Simulation summary

| crystal | space group | theory | remark | E_mix (ref. AgGeSeS2 and AuGeSeS2, both C2/m) [meV per atom] |
|---|---|---|---|---|
| AgAuGe2Se2S4 | Cm | optB88-vdW | doubtful: the cell and its end members may not have kept one structure | -9.524 |